First-principles data

| formula | space group | case | functional | CO adsorption energy (HSE06) [eV] |
|---|---|---|---|---|
| CuGaTe4Zn2 | I-42m | (102) surface plane | the study of adsorption in HSE06 (starting from r²SCAN's structures) | -0.51 |